{"formula": "WOF4", "sg": "No. 79", "xc": "vdW-DF-cx", "volume of the conventional unit cell [Å³]": 158.2, "number of formula units Z": 2}
{"formula": "CsAgCl2", "sg": "P4/nmm", "xc": "DFT-HSE06", "unit cell volume [Å³]": 260.5, "number of formula units Z": 2}
{"formula": "CsRbC2N2", "sg": "No. 25", "xc": "DFT-r2SCAN", "cell volume V [Å³]": 174.8, "number of formula units Z": 1}
{"formula": "HgZnSn2Sb4", "sg": "I-4", "xc": "GAM", "unit-cell volume (16 atoms) [Å³]": 585.2}